crystal; symmetry; functional; result; lab value
PbHgMnCl6 (lead mercury manganese chloride); #163; r2SCAN+U+rVV10 shifted to the HSE06 gap; "n(0) 1.99; high-frequency dielectric constant 3.95; real part of the complex refractive index at 589 nm 2.05; long-wavelength Δn 0.021; birefringence value (Δn) at λ = 589 nm 0.023; ν_d 20"; -
CaMoN2; P63/mmc; r2SCAN shifted to the HSE06 gap; "n(0) 3.43; high-frequency dielectric constant 11.8; real part of the complex refractive index at 589 nm 4.17; long-wavelength Δn 0.814; birefringence value (Δn) at λ = 589 nm 1.567; energy at which direct absorption first reaches 1 per micrometre 1.74 eV"; -
TlErTe2; R-3m; r2SCAN+rVV10 shifted to the HSE06 gap; "n(0) 2.97; high-frequency dielectric constant 8.82; real part of the complex refractive index at 589 nm 3.38; long-wavelength Δn 0.088; birefringence value (Δn) at λ = 589 nm 0.092; energy at which direct absorption first reaches 1 per micrometre 2.55 eV"; -
CuLi2BrCl2; #36; r2SCAN shifted to the HSE06 gap; "n(0) 1.72; high-frequency dielectric constant 2.96; real part of the complex refractive index at 589 nm 1.75; long-wavelength Δn 0.023; birefringence value (Δn) at λ = 589 nm 0.027; ν_d 38"; -
C13H17FO2; #5; r2SCAN+rVV10 shifted to the HSE06 gap; "n(0) 1.63; high-frequency dielectric constant 2.67; real part of the complex refractive index at 589 nm 1.66; long-wavelength Δn 0.139; birefringence value (Δn) at λ = 589 nm 0.155; ν_d 36"; -
SrIrF6·2H2O; #14; r2SCAN shifted to the HSE06 gap; "n(0) 1.56; high-frequency dielectric constant 2.42; real part of the complex refractive index at 589 nm 1.59; long-wavelength Δn 0.033; birefringence value (Δn) at λ = 589 nm 0.056; energy at which direct absorption first reaches 1 per micrometre 2.28 eV"; -
CaZrO3 (calcium zirconium oxide); #140; r2SCAN shifted to the HSE06 gap; "n(0) 1.99; high-frequency dielectric constant 3.94; real part of the complex refractive index at 589 nm 2.02; long-wavelength Δn 0.029; birefringence value (Δn) at λ = 589 nm 0.029; ν_d 37"; CaZrO3 (orthorhombic perovskite, Pnma): refractive index 2.06 (at 589 nm, greatest principal value)
RbDySnCl6 (rubidium dysprosium tin chloride); #149; r2SCAN+rVV10 shifted to the HSE06 gap; "n(0) 1.78; high-frequency dielectric constant 3.18; real part of the complex refractive index at 589 nm 1.83; long-wavelength Δn 0.055; birefringence value (Δn) at λ = 589 nm 0.064; ν_d 23"; -
NaLiTl2Cl8; I-4; r2SCAN+rVV10 shifted to the HSE06 gap; "n(0) 1.91; high-frequency dielectric constant 3.66; real part of the complex refractive index at 589 nm 1.99; long-wavelength Δn 0.086; birefringence value (Δn) at λ = 589 nm 0.096; ν_d 14"; -
RbBi2SeO3F5; #14; r2SCAN shifted to the HSE06 gap + SOC; "n(0) 1.90; high-frequency dielectric constant 3.60; real part of the complex refractive index at 589 nm 1.95; long-wavelength Δn 0.076; birefringence value (Δn) at λ = 589 nm 0.081; ν_d 23"; -
CuBSeS; Cc; r2SCAN shifted to the HSE06 gap; "n(0) 2.77; high-frequency dielectric constant 7.69; real part of the complex refractive index at 589 nm 2.96; long-wavelength Δn 0.098; birefringence value (Δn) at λ = 589 nm 0.125; energy at which direct absorption first reaches 1 per micrometre 3.12 eV"; -
Sr3NbV2O9 (strontium niobium vanadium oxide); #3; r2SCAN+U shifted to the HSE06 gap; "n(0) 2.58; high-frequency dielectric constant 6.67; long-wavelength Δn 0.118; birefringence value (Δn) at λ = 589 nm 0.798; energy at which direct absorption first reaches 1 per micrometre 1.76 eV"; -
VFr2Se2S; #12; r2SCAN+rVV10 shifted to the HSE06 gap; "n(0) 2.13; high-frequency dielectric constant 4.55; real part of the complex refractive index at 589 nm 2.31; long-wavelength Δn 0.291; birefringence value (Δn) at λ = 589 nm 0.456; energy at which direct absorption first reaches 1 per micrometre 2.20 eV"; -
C16H14; #4; r2SCAN+rVV10 shifted to the HSE06 gap; "n(0) 1.86; high-frequency dielectric constant 3.45; real part of the complex refractive index at 589 nm 1.93; long-wavelength Δn 0.167; birefringence value (Δn) at λ = 589 nm 0.206; ν_d 16"; -
Sr2CN2BrCl; #8; r2SCAN shifted to the HSE06 gap; "n(0) 1.78; high-frequency dielectric constant 3.16; real part of the complex refractive index at 589 nm 1.81; long-wavelength Δn 0.239; birefringence value (Δn) at λ = 589 nm 0.262; ν_d 37"; -
AlTeBr; #12; r2SCAN+rVV10 shifted to the HSE06 gap; "n(0) 2.19; high-frequency dielectric constant 4.80; real part of the complex refractive index at 589 nm 2.30; long-wavelength Δn 0.139; birefringence value (Δn) at λ = 589 nm 0.200; ν_d 15"; -
tetradymite-type Sb2Te2Se; -; r2SCAN+rVV10 shifted to the HSE06 gap; "n(0) 5.40; high-frequency dielectric constant 29.2; real part of the complex refractive index at 589 nm 5.85; long-wavelength Δn 0.554; birefringence value (Δn) at λ = 589 nm 1.667; energy at which direct absorption first reaches 1 per micrometre 0.72 eV"; -
Rb2SiCl5F; #107; r2SCAN+rVV10 shifted to the HSE06 gap; "n(0) 1.66; high-frequency dielectric constant 2.77; real part of the complex refractive index at 589 nm 1.68; long-wavelength Δn 0.026; birefringence value (Δn) at λ = 589 nm 0.027; ν_d 53"; -
LiBiHgF6 (lithium bismuth mercury fluoride); #163; r2SCAN shifted to the HSE06 gap; "n(0) 1.70; high-frequency dielectric constant 2.87; real part of the complex refractive index at 589 nm 1.73; long-wavelength Δn 0.014; birefringence value (Δn) at λ = 589 nm 0.013; ν_d 31"; -
Mg2Te3O8; #15; r2SCAN shifted to the HSE06 gap; "n(0) 1.95; high-frequency dielectric constant 3.78; real part of the complex refractive index at 589 nm 1.99; long-wavelength Δn 0.137; birefringence value (Δn) at λ = 589 nm 0.154; ν_d 28"; -
ZnCaSiO4; #63; r2SCAN shifted to the HSE06 gap; "n(0) 1.73; high-frequency dielectric constant 2.98; real part of the complex refractive index at 589 nm 1.75; long-wavelength Δn 0.041; birefringence value (Δn) at λ = 589 nm 0.043; ν_d 55"; -
intermetallic Ba5SnBi2; #62; r2SCAN+rVV10 shifted to the HSE06 gap; "n(0) 3.68; high-frequency dielectric constant 13.5; real part of the complex refractive index at 589 nm 3.18; long-wavelength Δn 0.206; birefringence value (Δn) at λ = 589 nm 0.615; energy at which direct absorption first reaches 1 per micrometre 0.84 eV"; -
Cs2TlBr3; C2/m; r2SCAN+rVV10 shifted to the HSE06 gap; "n(0) 1.78; high-frequency dielectric constant 3.17; real part of the complex refractive index at 589 nm 1.83; long-wavelength Δn 0.007; birefringence value (Δn) at λ = 589 nm 0.008; ν_d 24"; -
Sr6MnInB6O18; #2; r2SCAN+U shifted to the HSE06 gap; "n(0) 1.75; high-frequency dielectric constant 3.05; real part of the complex refractive index at 589 nm 1.77; long-wavelength Δn 0.063; birefringence value (Δn) at λ = 589 nm 0.077; ν_d 42"; -
K4MgW3O12 (potassium magnesium tungsten oxide); #2; r2SCAN shifted to the HSE06 gap; "n(0) 1.72; high-frequency dielectric constant 2.95; real part of the complex refractive index at 589 nm 1.74; long-wavelength Δn 0.011; birefringence value (Δn) at λ = 589 nm 0.012; ν_d 41"; -
AgCrZrS4; Imma; r2SCAN shifted to the HSE06 gap; "n(0) 2.97; high-frequency dielectric constant 8.80; real part of the complex refractive index at 589 nm 3.54; long-wavelength Δn 0.038; birefringence value (Δn) at λ = 589 nm 0.147; energy at which direct absorption first reaches 1 per micrometre 1.50 eV"; -
TlYIn2O6 (thallium yttrium indium oxide); #146; r2SCAN shifted to the HSE06 gap; "n(0) 2.09; high-frequency dielectric constant 4.38; real part of the complex refractive index at 589 nm 2.18; long-wavelength Δn 0.081; birefringence value (Δn) at λ = 589 nm 0.093; ν_d 14"; -
Pb2P2S6; #14; r2SCAN shifted to the HSE06 gap; "n(0) 2.66; high-frequency dielectric constant 7.09; real part of the complex refractive index at 589 nm 2.86; long-wavelength Δn 0.063; birefringence value (Δn) at λ = 589 nm 0.065; ν_d 11"; -
FrNaF2 (francium sodium fluoride); #129; r2SCAN shifted to the HSE06 gap; "n(0) 1.52; high-frequency dielectric constant 2.31; real part of the complex refractive index at 589 nm 1.53; long-wavelength Δn 0.007; birefringence value (Δn) at λ = 589 nm 0.008; ν_d 74"; -
MnZrO3 (manganese zirconium oxide); #161; r2SCAN+U shifted to the HSE06 gap; "n(0) 2.06; high-frequency dielectric constant 4.25; real part of the complex refractive index at 589 nm 2.11; long-wavelength Δn 0.048; birefringence value (Δn) at λ = 589 nm 0.051; ν_d 31"; -
Sr7Br2Cl12; #174; r2SCAN+rVV10 shifted to the HSE06 gap; "n(0) 1.79; high-frequency dielectric constant 3.20; real part of the complex refractive index at 589 nm 1.82; long-wavelength Δn 0.008; birefringence value (Δn) at λ = 589 nm 0.008; ν_d 42"; -
InVF4 (indium vanadium fluoride); #15; r2SCAN+U shifted to the HSE06 gap; "n(0) 1.87; high-frequency dielectric constant 3.49; real part of the complex refractive index at 589 nm 1.98; long-wavelength Δn 0.123; birefringence value (Δn) at λ = 589 nm 0.263; energy at which direct absorption first reaches 1 per micrometre 2.18 eV"; -